hexagonal Ti₃PdC₂ (titanium palladium carbide) in P6₃/mmc by isotropic Eliashberg theory in r2SCAN => r2SCAN-based isotropic Migdal–Eliashberg critical temperature corrected for spin-orbit interaction where applicable 2.5 K
cubic Ti₂TcRu intermetallic in Fm-3m, spin-orbit: if heavy by isotropic Eliashberg theory in r2SCAN => r2SCAN-based isotropic Migdal–Eliashberg critical temperature corrected for spin-orbit interaction where applicable 0.0 K
delta′-LiAl₃ in Pm-3m, spin-orbit: if heavy by isotropic Eliashberg theory in r2SCAN => r2SCAN-based isotropic Migdal–Eliashberg critical temperature corrected for spin-orbit interaction where applicable 0.3 K
trigonal Sc₄Nb₅C₄N₅ in P-3m1, spin-orbit: if heavy by isotropic Eliashberg theory in r2SCAN => r2SCAN-based isotropic Migdal–Eliashberg critical temperature corrected for spin-orbit interaction where applicable 13.4 K